Within r2SCAN+U, CoO (P42/mmc) is found to have a lead of the best altermagnetic order over the best other of -11.0 meV per magnetic atom.
Within DFT (r2SCAN), LiMnMoO4F (C2/c, #15) is found to have a lead of the best altermagnetic order over the best other of -3.8 meV per magnetic atom.